- TlMgCl₃ [#62]: DFT-r2SCAN unit-cell volume 500.6 Å³, number of formula units Z 4